## Ag3Zn (L12) at Zn richness 0.8
VASP (PBEsol) results
dominant-facet area fraction: 51.6 %
Φ_avg: 4.48 eV
WF spread: 245 meV
mean surface stress: 1.63 N/m

## NiAl (B2) with the Al-richness parameter set to 0.15
Our DFT code (PBE, five facets) results
dominant-facet area fraction: 98.3 %